At the HSE06 hybrid DFT level, C2STe3Y6 in C2/m, no. 12 shows a calculated band gap including spin-orbit coupling of 0.00 eV. According to MS-B86bl, AuMgSr2 in Amm2, no. 38 (remark: doubtful: it includes the strain energy of another functional's geometry) has an E_form of -0.40 eV per atom. At the r2SCAN meta-GGA level, INiO6Sr in C2, no. 5 shows a K0 of 103 GPa. According to r²SCAN+rVV10, a (20-1)-oriented C6Cl6 surface in P2_1/c, no. 14 has a surface energy γ of 0.13 J m⁻². According to r2SCAN meta-GGA, HO4RbSe in P1, no. 1 has a dNN(H–O) of 1.02 Å, a dNN(Se–O) of 1.62 Å and a dNN(Rb–O) of 2.86 Å. According to r2SCAN meta-GGA, AgHf in P4/nmm, no. 129 has a Fermi-level DOS projected onto Hf 5d orbitals (per eV per Hf atom) of 0.63 and a Fermi-level DOS projected onto Ag 4d orbitals (per eV per Ag atom) of 0.029. According to r²SCAN+rVV10, ZnGe3Sb2 in Pmma has a mass per unit volume of 5.56 g/cm^3, an energy relative to competing phases of 42 meV per atom, an E_coh per atom of 3.23 eV per atom and a density of states at the Fermi level of 0.08 per eV per atom. At the r²SCAN+rVV10 level, a Ge2Sb2Te5(0001) [P-3m1]/AlSb(111)B [F-43m] junction shows a work of interfacial separation of 0.469 J m⁻², a shortest interatomic distance across the interface of 2.68 Å and an interface dipole Δ of -0.273 eV. According to r2SCAN meta-GGA, Au2Ca2La in P4/mbm, no. 127 has a ⟨q_Bader⟩(Ca) of 1.35 e, a ⟨q_Bader⟩(La) of 0.74 e and a ⟨q_Bader⟩(Au) of -1.72 e. According to r2SCAN meta-GGA, AgLa3Sn in C2/m, no. 12 has an atomic volume of 31.2 A^3/atom. According to HSE06 hybrid DFT, Na2YPuO4 in P2/m has a calculated Eg (direct) of 2.69 eV. According to r²SCAN+U, Fe2O12P3 in R-3c, no. 167 has a slope of ln(magnetic moment) vs. ln(volume) of 0.03 and a bulk modulus −V(∂P/∂V) of 81.6 GPa. At the HSE06 hybrid DFT level, NaRbS in P4/nmm, no. 129 shows a calculated Eg (direct) of 3.54 eV and a calculated band gap including spin-orbit coupling of 3.44 eV. At the HSE06 + SOC level, free holes in BiOSbSr4 in I4mm, no. 107 shows a Seebeck coefficient at 300 K and a carrier concentration of 1e+18 cm⁻³ of 386 μV K⁻¹, a Seebeck coefficient at 300 K and a carrier concentration of 1e+19 cm⁻³ of 203 μV K⁻¹, a Seebeck coefficient at 300 K and a carrier concentration of 1e+20 cm⁻³ of 80 μV K⁻¹ and a Seebeck coefficient at 300 K and a carrier concentration of 1e+21 cm⁻³ of 20 μV K⁻¹. According to rev-vdW-DF2, CuO6Sn2Zn3 in P4mm, no. 99 has an atomic volume of 15.1 A^3/atom. According to r2SCAN meta-GGA, Mn2Sn in P63/mmc has a DOS(EF) of 0.51 per eV per atom. At the r²SCAN+rVV10 shifted to the HSE06 gap level, As2KRbZn2 in P-3m1, no. 164 shows a long-wavelength index of refraction of 2.81, an optical permittivity ε_opt of 7.87, an index of refraction at 589 nm of 3.02, a double refraction at long wavelengths of 0.863, a birefringence at 589 nm of 0.943 and a threshold energy for direct absorption of 1 per micrometer of 1.18 eV. At the HSE06 hybrid DFT level, the complex formed by substitutional C and substitutional In (CSi–InSi) in diamond cubic Si shows a (−1/0) thermodynamic transition level above the valence band edge of 0.11 eV and a (−1/0) thermodynamic transition level below the conduction band edge of 1.04 eV. According to GGA-PBEsol, AuCu4In3 in Pmm2, no. 25 has an atomic volume of 17.7 A^3/atom. According to r2SCAN meta-GGA, Fe2Sc3Sn4 in C2/m, no. 12 has a calculated band-gap energy of 0.00 eV. At the r2SCAN meta-GGA level, MnPZr in Pnma, no. 62 shows a zero-point volume expansion of 0.59 % of volume, an equilibrium volume at 300 K of 14.98 A^3/atom, a crystal density (300 K) of 6.54 g/cm^3, a bulk modulus without zero-point or thermal effects of 149 GPa, a bulk modulus K at T = 0 K of 144 GPa and a bulk modulus K at T = 300 K of 140 GPa. According to r2SCAN meta-GGA, AgTeO4 in Pca21 has an E_form of -0.71 eV per atom. At the r2SCAN meta-GGA level, TiNb4Mo in P-3m1 shows a Re(ε) at 633 nm of -3.8 and an imaginary part of the dielectric function at 633 nm of 18. According to r2SCAN meta-GGA, B-type O3Y2 has an elastic constant C44 of 39.9 GPa, an elastic constant C55 of 76.9 GPa, an elastic constant C66 of 99.6 GPa, an elastic constant C15 of 17.2 GPa, an elastic constant C25 of 18.6 GPa and an elastic constant C35 of -5.9 GPa.